DFT results

Q: What does r2SCAN give for Sc₂OsRh [Fm3̄m]?
A: The states at the Fermi level is 0.48 per eV per atom.

Q: What does r2SCAN give for Ag₂In₆Sn [C2/m]?
A: The resistivity times mean free path along worst axis is 14.7 ×10⁻¹⁶ Ω m².

Task: estimate the HSE06 result for Ni₂AuCu₈ [C2/m].
Answer: density of states within about 0.4 eV of the Fermi level 0.298 states/eV per atom

Task: estimate the r2SCAN result for CaMnGe [P4/nmm] (temp. 600 K).
Answer: lattice thermal conductivity 3.2 W/(m K), isotopically pure lattice thermal conductivity 3.3 W/(m K), lattice thermal conductivity in 100 nm grains 2.6 W/(m K), lattice thermal diffusivity 1.7 mm²/s, isochoric heat capacity 1.91 MJ/(m³ K) and heat capacity weighted anharmonic linewidth percent of frequency 1.4

Task: estimate the r2SCAN+rVV10 result for the (11-20) surface of Sr2Zn2GeSn [P-6m2] (8.9 Å film).
Answer: theoretical smallest direct gap 0.383 eV

Q: What does HSE06 give for ordered BaIrGe₀.₅Si₀.₅ [P4mm]?
A: The theoretical band gap is 0.0 eV.

Task: estimate the r2SCAN+rVV10 shifted to the HSE06 gap result for CuGeO₃ [C2/m].
Answer: onset of direct absorption at 1 per μm 4.12 eV, theoretical onset above band gap 0.18 eV, onset of direct absorption at 10 per μm 4.28 eV, direct absorption at 589 nm 0.00 per μm and efficiency of an ideal solar cell 0.5 μm thick by direct absorption 0.0 %

Q: What does r2SCAN with spin–orbit coupling give for C24H24CuN6O14S2 [P-1]?
A: The orbital moments (spins along [1 −0.21 −0.78], Cu) is 0.021 μB and the orbital moments (spins along [1 −0.41 0.81], Cu) is 0.021 μB.

Task: estimate the r2SCAN with spin–orbit coupling result for Sn2PoSe6 [C2/m].
Answer: valence spin splitting 0.00 meV, valence spin splitting coefficient α 0.00 eV Å, conduction spin splitting 0.00 meV and conduction spin splitting coefficient α 0.00 eV Å

Q: What does r2SCAN give for BiAlTeO₆ [P3̄1c]?
A: The static dielectric constant is 23.

Task: estimate the OFR2 result for B4P2AsSb [R3m] (at 6 GPa).
Answer: volume 13 Å³/atom

Q: What does r2SCAN give for NdDyBiO4Br [P4mm]?
A: The formation energy is -2.8 eV/atom.